DFT results

Compound & Theory & Remark & Valence offset (film less substrate) [eV] & Conduction offset (film less substrate) [eV] & observed \\
\hline
K$_2$Se$_3$ (010) (Cmc2$_1$)/NaCl (100) (Fm$\bar{3}$m) interface & r²SCAN+rVV10 with HSE06 band edges & - & 2.99 & -2.21 & - \\
ZrO$_2$ (11$\bar{1}$) (P2$_1$/c)/Rb$_2$S$_5$ (001) (P2$_1$2$_1$2$_1$) interface & r²SCAN+rVV10 with HSE06 band edges & - & -1.44 & 1.00 & - \\
P21/c As2Se3(010) on Fm-3m Ar(110) & r²SCAN+rVV10 with HSE06 band edges & - & 5.36 & -3.08 & - \\
InSb (110) (F$\bar{4}$3m)/MgAl$_2$O$_4$ (110) (Fd$\bar{3}$m) interface & r²SCAN+rVV10 with HSE06 band edges & - & 3.47 & -3.71 & - \\
R-3m NaInSe2(10-14) on P63/mmc MoSe2(0001) & r²SCAN+rVV10 with HSE06 band edges & - & -0.269 & 0.111 & - \\
SiO$_2$ (01$\bar{1}$1) (P3$_2$21)/Sc$_2$O$_3$ (100) (Ia$\bar{3}$) interface & r²SCAN+rVV10 with HSE06 band edges & - & -1.77 & 0.41 & - \\
C (111) (Fd$\bar{3}$m)/KAs (001) (P2$_1$2$_1$2$_1$) interface & r²SCAN+rVV10 with HSE06 band edges & - & -1.35 & 2.61 & - \\
LaNbO$_4$ (22$\bar{1}$) (C2/c)/CdS (10$\bar{1}$0) (P6$_3$mc) interface, fit 2 & r²SCAN+rVV10 with HSE06 band edges & - & -1.65 & 1.42 & - \\
Hf$_2$N$_2$S (01$\bar{1}$1) (P$\bar{3}$m1)/CaCN$_2$ (01$\bar{1}$2) (R$\bar{3}$m) interface & r²SCAN+rVV10 with HSE06 band edges & - & 1.43 & -1.68 & - \\
CdS (110) (F$\bar{4}$3m)/InGaP$_2$ (100) (P$\bar{4}$m2) [zincblende (110)] interface, fit 3 & r²SCAN+rVV10 with HSE06 band edges & this method missed its lab check & -1.15 & -0.82 & - \\
Pnma P2O5(100) on F-43m NbFeSb(110) & r²SCAN+rVV10 with HSE06 band edges & - & -6.07 & 0.28 & - \\
I4/mmm Ba2HfS4(001) on Pnna GeAsSe(001) & r²SCAN+rVV10 with HSE06 band edges & - & 0.618 & -0.0366 & - \\
BaMg$_2$Bi$_2$ (0001) (P$\bar{3}$m1)/ZnTe (110) (F$\bar{4}$3m) interface & r²SCAN+rVV10 with HSE06 band edges & - & 0.926 & -0.537 & - \\
CaS (100) (Fm$\bar{3}$m)/BaTiO$_3$ (100) (Amm2) interface & r²SCAN+rVV10 with HSE06 band edges & - & 1.80 & 1.68 & - \\
F-43m GaAs(110) on P-4m2 AlInP2(100) [zincblende (110)], fit 3 & r²SCAN+rVV10 with HSE06 band edges & this method missed its lab check & 0.68 & -0.20 & the interface of GaAs with In0.5Al0.5P: valence band offset = 0.62 eV (GaAs's edge is the higher), conduction band offset = 0.31 eV (In0.5Al0.5P's edge is the higher) \\